Ti$_2$WNi (P4/mmm); DFT-r2SCAN; heat of formation: -0.18 eV atom⁻¹
Ag2Cu5 (I4/mmm); rMS-RPBEl (remark: doubtful: it includes the strain energy of another functional's geometry); heat of formation: 0.06 eV atom⁻¹
Mg3Hg3S4Te2 (P3m1); MACE-MPA-0 (machine-learned potential); heat of formation: -0.59 eV atom⁻¹
Ca$_8$Y (I4/mmm); DFT-PBEsol; heat of formation: 0.06 eV atom⁻¹
Gd3K2RbS6 (C2/m); DFT-HSE06; heat of formation: -2.04 eV atom⁻¹
Y2RhIr4Ge3 (P-4m2); DFT-r2SCAN; heat of formation: -0.76 eV atom⁻¹
In$_2$BiSe (Fd-3m); PET-OMat-S (machine-learned potential); heat of formation: -0.14 eV atom⁻¹
LaPd$_2$ (P-62m); DFT-r2SCAN; heat of formation: -0.81 eV atom⁻¹
rutile ZnF2 (P42/mnm); r²SCAN0; heat of formation: -2.73 eV atom⁻¹ [experimental value: formation enthalpy -736.4 kJ/mol (298 K)]
Cs$_2$NaLiZn$_2$O$_4$ (Cm); PBEsol+D3(BJ) (remark: doubtful: it includes the strain energy of another functional's geometry); heat of formation: -1.48 eV atom⁻¹
MoZr$_2$C$_3$ (P3m1); PET-OMat-S (machine-learned potential); heat of formation: -0.04 eV atom⁻¹
CaIrO3-type Al2O3 (Cmcm); DFT-r2SCAN; heat of formation: -3.02 eV atom⁻¹ [experimental value: Al2O3 (α, R-3c): formation enthalpy -1675.7 kJ/mol]